Computed values

Al3Ga3P2Sb4 (P3m1) was studied in PBEsol, where its cell volume (12 atoms) equals 310.0 Å³.
Within SevenNet-l3i5 (machine-learned potential), Zn3CaMgSe5 (Imm2) is found to have a volume of the conventional unit cell of 527.9 Å³, a number of formula units Z of 2 and a volume per atom of 26.40 Å³.
Within r2SCAN, Mg2Cu8GdNaSi4Te4Se12 (Pm) is found to have a volume of the conventional unit cell of 753.0 Å³, a number of formula units Z of 1 and a volume per atom of 23.53 Å³.
Within HSE06, Zr3Fe3Mn2Y4Sr4O24 (Cc) is found to have a volume of the conventional unit cell (160 atoms) of 1944 Å³.
Within r2SCAN, Bi2ZnTi9 (P4/mmm) is found to have a cell volume V of 216.1 Å³, a number of atoms in the cell of 12 and a volume per atom of 18.01 Å³.
Within r2SCAN, La2FeGe6 (Amm2) is found to have a unit cell volume (18 atoms) of 391.9 Å³ and a volume per atom of 21.77 Å³.
NbAs (I41md) was studied in PBEsol, where its volume of the conventional unit cell equals 137.2 Å³, its number of formula units Z equals 4 and its volume per atom equals 17.15 Å³.
AgZn5 (Cmmm) was studied in PBEsol, where its cell volume V (Z = 2) equals 171.9 Å³.
Within r2SCAN+rVV10, Cs2Ge2O3 (R-3m) is found to have a unit cell volume (hexagonal axes) of 481.8 Å³ and a number of formula units Z of 3.
PbSiO4 (I4_1/amd) was studied in r2SCAN, where its cell volume equals 278.6 Å³ and its number of atoms in the cell equals 24.
ZrCe2S6 (P-3m1) was studied in PBEsol, where its unit cell volume (9 atoms) equals 193.4 Å³.
Within r2SCAN, NiSr2Ge (R3m) is found to have a volume of the conventional unit cell (hexagonal axes, Z = 3) of 380.0 Å³ and a volume per atom of 31.67 Å³.
Within PBEsol, In2AgSbS2 (I-4m2) is found to have a volume of the unit cell (12 atoms) of 326.8 Å³.
Bi3Sn2Au2Ag8Sb (Fmm2) was studied in PET-MAD-S 1.6 (machine-learned potential), where its cell volume V equals 1381 Å³, its number of formula units Z equals 4 and its volume per atom equals 21.57 Å³.
Cd6TeS4Se (Cm) was studied in r2SCAN, where its volume of the unit cell equals 657.6 Å³ and its number of atoms in the cell equals 24.
Within PBEsol, AlAu2Mg (Fm-3m) is found to have a unit cell volume (Z = 4) of 263.3 Å³.
Within r2SCAN, FePtAl2 (Fm-3m) is found to have a unit cell volume of 211.2 Å³ and a number of formula units Z of 4.
AlRuBa2O6 (Fm-3m) was studied in MACE-MPA-0 (machine-learned potential) (remark: not the ground state), where its volume of the conventional unit cell equals 508.9 Å³, its number of formula units Z equals 4 and its volume per atom equals 12.72 Å³.
Within LDA, monoclinic NiP2 (C2/c) is found to have a unit cell volume (Z = 4) of 166.2 Å³.
δ3-molybdenum mononitride was studied in PBE, where its volume of the conventional unit cell equals 161.9 Å³, its number of atoms in the cell equals 16 and its volume per atom equals 10.12 Å³.
Within r2SCAN, Ta4VSb11O32 (P1) is found to have a volume of the conventional unit cell of 637.4 Å³ and a number of atoms in the cell of 48.
Within r2SCAN+D4, H4POBr (P1) is found to have a unit cell volume of 102.1 Å³, a number of atoms in the cell of 7 and a volume per atom of 14.59 Å³.
CdBe4S4Te (R3m) was studied in PBE, where its unit cell volume (hexagonal axes, Z = 3) equals 554.0 Å³.
KLaF4 (P4/mmm) was studied in PBEsol+U+D3(BJ), where its unit cell volume (Z = 1) equals 98.56 Å³.
AlCd2AgTe4 (I-42m) was studied in r2SCAN+rVV10, where its unit-cell volume (16 atoms) equals 517.9 Å³ and its volume per atom equals 32.37 Å³.
Within r2SCAN, CrCo5NaS7 (P3m1) is found to have a cell volume V of 251.3 Å³, a number of atoms in the cell of 14 and a volume per atom of 17.95 Å³.
SnAu6Rb2Si (R3m) was studied in TM, where its unit cell volume (hexagonal axes, 30 atoms) equals 741.2 Å³.
Within PBEsol, Sn3AuPd12 (P4/mmm) is found to have a cell volume (16 atoms) of 248.8 Å³ and a volume per atom of 15.55 Å³.
Within PET-OMat-S (machine-learned potential), Al3InSc2N6 (P31m) is found to have a volume of the unit cell of 153.8 Å³, a number of formula units Z of 1 and a volume per atom of 12.82 Å³.
Within r2SCAN, Pt2Pb2SSe3 (P4mm) is found to have a unit cell volume of 182.3 Å³ and a number of formula units Z of 1.
AuAgTi6 (I4/mmm) was studied in r2SCAN (remark: doubtful), where its unit cell volume (Z = 2) equals 272.0 Å³.
Within LDA, SnWS4 (P2/m) is found to have a unit cell volume (6 atoms) of 117.2 Å³.